We ran PBEsol on FeMn2Ni4Pt in Amm2, orthorhombic and found that its lattice constant a is 4.177 Å, its lattice constant b is 5.156 Å, its lattice constant c is 8.758 Å, its density is 10.49 g/cm³, its mean distance to the nearest neighbour is 2.499 Å and its mean distance from Ni to its 12 nearest neighbours is 2.552 Å.

When a (10-10) slab of HgMgS2 in P3m1, trigonal (outermost layer HgS, subsurface MgS, from the bulk band edges) is calculated with r2SCAN, the surface electron affinity is 5.10 eV.